Q: What does r2SCAN give for γ′-Pt₃Al?
A: The cell volume is 58.84 Å³ and the number of atoms in the cell is 4.

Q: What does HSE06 give for W₆Si₃C₂N (P2)?
A: The cell volume (Z = 1) is 154.5 Å³.

Q: What does rev-vdW-DF2 give for MgSiSeS₂ (Cmc2₁)?
A: The cell volume is 434.4 Å³ and the number of atoms in the cell is 20.

Q: What does r2SCAN give for LiGa₆Si (R-3m)?
A: The cell volume (hexagonal axes) is 958.1 Å³ and the number of formula units Z is 6.

Task: estimate the HSE06 result for NaLiMgSe2 (I-4m2).
Answer: cell volume (10 atoms) 232.3 Å³

Task: estimate the r2SCAN result for Na₃Li₆Ba₂Mg₂ (P6/mmm).
Answer: cell volume 414.6 Å³ and number of formula units Z 1

Task: estimate the PBEsol result for GaAl4NAs4 (Imm2).
Answer: cell volume 399.6 Å³, number of atoms in the cell 20 and volume per atom 19.98 Å³

Q: What does HISS give for In₂C (P6₃/mmc)?
A: The cell volume (Z = 2) is 110.0 Å³ and the volume per atom is 18.34 Å³.

Task: estimate the LDA result for Tl2Na2PBr (P4mm).
Answer: cell volume (Z = 1) 156.6 Å³

Q: What does HSE06 give for Y4Ga2O (I4/mmm)?
A: The cell volume is 324.3 Å³ and the number of atoms in the cell is 14.

Task: estimate the r2SCAN result for U₃NiRu₂Al₃ (P-62m).
Answer: cell volume 163.2 Å³ and number of atoms in the cell 9

Task: estimate the LDA result for antiperovskite Ca₃SnO (Pm-3m).
Answer: cell volume (5 atoms) 104.0 Å³